Task: estimate the r²SCAN with HSE06 band edges result for a F-for-S substitution in 2H beta-cuprous thiocyanate (equilibrated with the crystal's decomposition phases) (remark: further charges may be stable).
Answer: defect formation energy of the 0 charge state for E<sub>F</sub> at the valence band edge 0.65 eV and defect formation energy of the -1 charge state for E<sub>F</sub> at the valence band edge 1.87 eV

Task: estimate the r²SCAN+rVV10 with HSE06 band edges result for an O-for-Sb substitution in ordered GaSb<sub>0.5</sub>As<sub>0.5</sub> (No. 122) (in the growth limit that most favours this defect) (remark: further charges may be stable).
Answer: defect formation energy of the 0 charge state for E<sub>F</sub> at the valence band edge 2.95 eV, defect formation energy of the -1 charge state for E<sub>F</sub> at the valence band edge 3.01 eV, defect formation energy of the -2 charge state for E<sub>F</sub> at the valence band edge 4.30 eV and defect formation energy of the -3 charge state for E<sub>F</sub> at the valence band edge 5.74 eV

Q: What does r²SCAN with HSE06 band edges give for a vacancy on the Hf sublattice in calcium hafnium sulfide (No. 62) (in the growth limit that most favours this defect) (remark: further charges may be stable)?
A: The defect formation energy of the +4 charge state for E<sub>F</sub> at the valence band edge is 1.04 eV, the defect formation energy of the +3 charge state for E<sub>F</sub> at the valence band edge is 1.34 eV, the defect formation energy of the +2 charge state for E<sub>F</sub> at the valence band edge is 1.47 eV, the defect formation energy of the +1 charge state for E<sub>F</sub> at the valence band edge is 2.36 eV, the defect formation energy of the 0 charge state for E<sub>F</sub> at the valence band edge is 2.51 eV and the defect formation energy of the -1 charge state for E<sub>F</sub> at the valence band edge is 4.20 eV.

Q: What does r²SCAN with HSE06 band edges give for a Cl-for-O substitution in orthorhombic lanthanum scandium oxide (No. 62) (growth environment most conducive to this defect, lattice site 4c (0.47, 0.25, 0.6)) (remark: further charges may be stable)?
A: The defect formation energy of the +1 charge state for E<sub>F</sub> at the valence band edge is -2.04 eV.

Q: What does r²SCAN with HSE06 band edges give for a Ca antisite on the Ba site in ordered Ba<sub>1.5</sub>Ca<sub>0.5</sub>Si (No. 72) (4a site (0, 0, 0.25), most favorable growth conditions for the defect)?
A: The defect formation energy of the 0 charge state for E<sub>F</sub> at the valence band edge is -0.06 eV.

Q: What does r²SCAN+rVV10 with HSE06 band edges give for Hf on Sc's site in Sc2Te3 (Fddd) (site 16g at 0.12 0.12 0.04, in the growth that favours it most)?
A: The defect formation energy of the +1 charge state for E<sub>F</sub> at the valence band edge is -0.37 eV and the defect formation energy of the 0 charge state for E<sub>F</sub> at the valence band edge is 0.21 eV.

Q: What does r²SCAN+rVV10 with HSE06 band edges give for a S-for-P substitution in o-silicon diphosphide (No. 55) (lattice site 4h, frac. coords 0.04 0.88 0.5, in the growth limit where the defect forms most readily)?
A: The defect formation energy of the +1 charge state for E<sub>F</sub> at the valence band edge is -0.04 eV and the defect formation energy of the 0 charge state for E<sub>F</sub> at the valence band edge is 1.79 eV.

Q: What does r²SCAN+rVV10 with HSE06 band edges give for a Hf-for-Zr substitution in 1T-zirconium disulphide (in the growth limit that most favours this defect)?
A: The defect formation energy of the +2 charge state for E<sub>F</sub> at the valence band edge is 0.96 eV and the defect formation energy of the 0 charge state for E<sub>F</sub> at the valence band edge is -0.03 eV.

Q: What does r²SCAN with HSE06 band edges give for a Sn-for-Ga substitution in ZnGa<sub>2</sub>SiAs<sub>4</sub> (No. 121) (in the growth limit that most favours this defect)?
A: The defect formation energy of the +1 charge state for E<sub>F</sub> at the valence band edge is -0.35 eV, the defect formation energy of the 0 charge state for E<sub>F</sub> at the valence band edge is 1.31 eV and the defect formation energy of the -1 charge state for E<sub>F</sub> at the valence band edge is 3.09 eV.

Q: What does r²SCAN with HSE06 band edges give for H at an interstitial site in strontium hexafluorozirconate (No. 67) (in the growth limit that most favours this defect)?
A: The defect formation energy of the +1 charge state for E<sub>F</sub> at the valence band edge is -3.60 eV, the defect formation energy of the 0 charge state for E<sub>F</sub> at the valence band edge is 3.31 eV and the defect formation energy of the -1 charge state for E<sub>F</sub> at the valence band edge is 8.73 eV.

Q: What does r²SCAN+rVV10 with HSE06 band edges give for C on P's site in BaP3 (C2/m) (site 4i at 0.41 0 0.02, in the growth that favours it most)?
A: The defect formation energy of the +2 charge state for E<sub>F</sub> at the valence band edge is 2.19 eV, the defect formation energy of the +1 charge state for E<sub>F</sub> at the valence band edge is 1.83 eV, the defect formation energy of the 0 charge state for E<sub>F</sub> at the valence band edge is 2.10 eV and the defect formation energy of the -1 charge state for E<sub>F</sub> at the valence band edge is 2.91 eV.

Task: estimate the r²SCAN with HSE06 band edges result for a Co-for-Cd substitution in Ag<sub>4</sub>CdSi<sub>2</sub>S<sub>7</sub> (No. 9) (in the growth limit that most favours this defect) (remark: further charges may be stable).
Answer: defect formation energy of the +1 charge state for E<sub>F</sub> at the valence band edge 0.39 eV, defect formation energy of the 0 charge state for E<sub>F</sub> at the valence band edge 0.13 eV and defect formation energy of the -1 charge state for E<sub>F</sub> at the valence band edge 1.98 eV

Q: What does r²SCAN with HSE06 band edges give for a vacancy on the Ga sublattice in rhombohedral perovskite lanthanum gallium oxide (in the growth limit that most favours this defect) (remark: further charges may be stable)?
A: The defect formation energy of the +2 charge state for E<sub>F</sub> at the valence band edge is 3.16 eV, the defect formation energy of the +1 charge state for E<sub>F</sub> at the valence band edge is 3.85 eV, the defect formation energy of the 0 charge state for E<sub>F</sub> at the valence band edge is 5.20 eV, the defect formation energy of the -1 charge state for E<sub>F</sub> at the valence band edge is 6.46 eV, the defect formation energy of the -2 charge state for E<sub>F</sub> at the valence band edge is 7.59 eV and the defect formation energy of the -3 charge state for E<sub>F</sub> at the valence band edge is 9.04 eV.

Q: What does r²SCAN with HSE06 band edges give for Al on N's site in Ca3Al2N4 (C2/c) (site 8f at 0.12 0.32 0.02, in the growth that favours it most)?
A: The defect formation energy of the +4 charge state for E<sub>F</sub> at the valence band edge is -0.68 eV, the defect formation energy of the +1 charge state for E<sub>F</sub> at the valence band edge is 4.54 eV, the defect formation energy of the 0 charge state for E<sub>F</sub> at the valence band edge is 6.31 eV, the defect formation energy of the -1 charge state for E<sub>F</sub> at the valence band edge is 8.81 eV and the defect formation energy of the -2 charge state for E<sub>F</sub> at the valence band edge is 11.98 eV.

Task: estimate the r²SCAN with HSE06 band edges result for N on O's site in BaSr4Au2O8 (I4/mmm) (in the growth that favours it most).
Answer: defect formation energy of the +1 charge state for E<sub>F</sub> at the valence band edge 3.24 eV, defect formation energy of the 0 charge state for E<sub>F</sub> at the valence band edge 4.44 eV and defect formation energy of the -1 charge state for E<sub>F</sub> at the valence band edge 6.68 eV

Q: What does r²SCAN with HSE06 band edges give for a B-for-Ge substitution in zinc blende Ge<sub>0.5</sub>Si<sub>0.5</sub> (No. 216) (in the growth limit that most favours this defect)?
A: The defect formation energy of the 0 charge state for E<sub>F</sub> at the valence band edge is 1.11 eV and the defect formation energy of the -1 charge state for E<sub>F</sub> at the valence band edge is 1.14 eV.

Q: What does r²SCAN+rVV10 with HSE06 band edges give for a C-for-O substitution in BaSn<sub>2</sub>O<sub>2</sub>(OH)<sub>2</sub> (No. 11) (2e site (0.79, 0.25, 0.71), in equilibrium with the decomposition products of the host)?
A: The defect formation energy of the +2 charge state for E<sub>F</sub> at the valence band edge is 1.36 eV, the defect formation energy of the +1 charge state for E<sub>F</sub> at the valence band edge is 2.05 eV, the defect formation energy of the 0 charge state for E<sub>F</sub> at the valence band edge is 2.47 eV, the defect formation energy of the -1 charge state for E<sub>F</sub> at the valence band edge is 5.21 eV and the defect formation energy of the -2 charge state for E<sub>F</sub> at the valence band edge is 7.23 eV.

Task: estimate the r²SCAN with HSE06 band edges result for Mg on In's site in InGaN2 (I-42d) (in equilibrium with the phases into which the crystal would decompose).
Answer: defect formation energy of the 0 charge state for E<sub>F</sub> at the valence band edge 1.78 eV and defect formation energy of the -1 charge state for E<sub>F</sub> at the valence band edge 1.83 eV

Task: estimate the r²SCAN+rVV10 with HSE06 band edges result for a Te interstitial in tetradymite-type Bi<sub>2</sub>Te<sub>2</sub>Se (in the growth limit that most favours this defect).
Answer: defect formation energy of the +4 charge state for E<sub>F</sub> at the valence band edge 0.49 eV, defect formation energy of the +3 charge state for E<sub>F</sub> at the valence band edge 1.14 eV, defect formation energy of the +1 charge state for E<sub>F</sub> at the valence band edge 1.65 eV and defect formation energy of the 0 charge state for E<sub>F</sub> at the valence band edge 2.08 eV

Q: What does r²SCAN with HSE06 band edges give for a F-for-Se substitution in ordered MgSe<sub>0.5</sub>S<sub>0.5</sub> (No. 166) (in the growth limit that most favours this defect)?
A: The defect formation energy of the +1 charge state for E<sub>F</sub> at the valence band edge is -1.13 eV, the defect formation energy of the 0 charge state for E<sub>F</sub> at the valence band edge is 1.74 eV and the defect formation energy of the -1 charge state for E<sub>F</sub> at the valence band edge is 4.85 eV.

Task: estimate the r²SCAN with HSE06 band edges result for Eu on Sb's site in Sb2O3 (Pccn) (in the growth that favours it most) (remark: further charges may be stable).
Answer: defect formation energy of the +2 charge state for E<sub>F</sub> at the valence band edge 1.57 eV, defect formation energy of the 0 charge state for E<sub>F</sub> at the valence band edge 1.33 eV and defect formation energy of the -1 charge state for E<sub>F</sub> at the valence band edge 2.85 eV

Task: estimate the r²SCAN+rVV10 with HSE06 band edges result for a Co-for-Mo substitution in 2H-molybdenum(IV) telluride (in the growth limit that most favours this defect).
Answer: defect formation energy of the +2 charge state for E<sub>F</sub> at the valence band edge 1.55 eV, defect formation energy of the +1 charge state for E<sub>F</sub> at the valence band edge 1.43 eV, defect formation energy of the 0 charge state for E<sub>F</sub> at the valence band edge 1.79 eV, defect formation energy of the -1 charge state for E<sub>F</sub> at the valence band edge 2.55 eV, defect formation energy of the -2 charge state for E<sub>F</sub> at the valence band edge 3.69 eV and defect formation energy of the -3 charge state for E<sub>F</sub> at the valence band edge 5.22 eV

Task: estimate the r²SCAN with HSE06 band edges result for an O interstitial in Li<sub>5</sub>TaO<sub>5</sub> (No. 12) (in the growth limit that most favours this defect).
Answer: defect formation energy of the +1 charge state for E<sub>F</sub> at the valence band edge 1.10 eV, defect formation energy of the 0 charge state for E<sub>F</sub> at the valence band edge 2.24 eV, defect formation energy of the -1 charge state for E<sub>F</sub> at the valence band edge 3.62 eV and defect formation energy of the -2 charge state for E<sub>F</sub> at the valence band edge 6.10 eV

Task: estimate the r²SCAN with HSE06 band edges result for a F-for-O substitution in SrGaTaO<sub>5</sub> (No. 15) (Wyckoff site 4e at 0, 0.06, 0.25, growth conditions giving the lowest defect formation energy) (remark: further charges may be stable).
Answer: defect formation energy of the +1 charge state for E<sub>F</sub> at the valence band edge -2.82 eV and defect formation energy of the 0 charge state for E<sub>F</sub> at the valence band edge 1.91 eV

Q: What does r²SCAN with HSE06 band edges give for Sr on Ag's site in AgGaSiS4 (I-4) (in the growth that favours it most) (remark: further charges may be stable)?
A: The defect formation energy of the +1 charge state for E<sub>F</sub> at the valence band edge is -0.16 eV, the defect formation energy of the -1 charge state for E<sub>F</sub> at the valence band edge is 5.67 eV, the defect formation energy of the -2 charge state for E<sub>F</sub> at the valence band edge is 8.96 eV and the defect formation energy of the -3 charge state for E<sub>F</sub> at the valence band edge is 12.15 eV.

Q: What does r²SCAN with HSE06 band edges give for a vacancy on the Li sublattice in trilithium niobate (No. 217) (in the growth limit that most favours this defect)?
A: The defect formation energy of the +2 charge state for E<sub>F</sub> at the valence band edge is 0.76 eV, the defect formation energy of the 0 charge state for E<sub>F</sub> at the valence band edge is 2.16 eV and the defect formation energy of the -1 charge state for E<sub>F</sub> at the valence band edge is 3.33 eV.

Task: estimate the r²SCAN with HSE06 band edges result for a Tb-for-Mg substitution in magnesium silicon diphosphide (No. 33) (in the growth limit that most favours this defect).
Answer: defect formation energy of the +1 charge state for E<sub>F</sub> at the valence band edge 0.14 eV, defect formation energy of the 0 charge state for E<sub>F</sub> at the valence band edge 2.30 eV, defect formation energy of the -1 charge state for E<sub>F</sub> at the valence band edge 4.77 eV, defect formation energy of the -2 charge state for E<sub>F</sub> at the valence band edge 7.59 eV and defect formation energy of the -3 charge state for E<sub>F</sub> at the valence band edge 10.82 eV

Task: estimate the r²SCAN with HSE06 band edges result for a Zr-for-La substitution in LaZnSbO (No. 129) (in the growth limit that most favours this defect).
Answer: defect formation energy of the +1 charge state for E<sub>F</sub> at the valence band edge 0.77 eV, defect formation energy of the 0 charge state for E<sub>F</sub> at the valence band edge 1.32 eV and defect formation energy of the -1 charge state for E<sub>F</sub> at the valence band edge 2.31 eV

Q: What does r²SCAN with HSE06 band edges give for N on S's site in TbSF (P4/nmm) (in the growth that favours it most)?
A: The defect formation energy of the +1 charge state for E<sub>F</sub> at the valence band edge is 1.68 eV and the defect formation energy of the -1 charge state for E<sub>F</sub> at the valence band edge is 3.31 eV.

Q: What does r²SCAN with HSE06 band edges give for a vacancy on the Zn sublattice in ordered Mg<sub>0.5</sub>Hg<sub>0.25</sub>Zn<sub>0.25</sub>S (No. 121) (in the growth limit that most favours this defect) (remark: further charges may be stable)?
A: The defect formation energy of the +4 charge state for E<sub>F</sub> at the valence band edge is 0.57 eV, the defect formation energy of the +3 charge state for E<sub>F</sub> at the valence band edge is 0.72 eV, the defect formation energy of the +2 charge state for E<sub>F</sub> at the valence band edge is 0.54 eV, the defect formation energy of the 0 charge state for E<sub>F</sub> at the valence band edge is 2.24 eV, the defect formation energy of the -1 charge state for E<sub>F</sub> at the valence band edge is 3.63 eV and the defect formation energy of the -2 charge state for E<sub>F</sub> at the valence band edge is 5.09 eV.

Task: estimate the r²SCAN with HSE06 band edges result for an O interstitial in AgNb<sub>3</sub>O<sub>8</sub> (No. 72) (equilibrated with the crystal's decomposition phases) (remark: further charges may be stable).
Answer: defect formation energy of the 0 charge state for E<sub>F</sub> at the valence band edge 1.91 eV and defect formation energy of the -2 charge state for E<sub>F</sub> at the valence band edge 5.18 eV

Q: What does r²SCAN+rVV10 with HSE06 band edges give for a Sn-for-Bi substitution in Sm<sub>3</sub>Au<sub>3</sub>Bi<sub>4</sub> (No. 220) (in the growth limit that most favours this defect)?
A: The defect formation energy of the 0 charge state for E<sub>F</sub> at the valence band edge is 0.51 eV and the defect formation energy of the -1 charge state for E<sub>F</sub> at the valence band edge is 0.59 eV.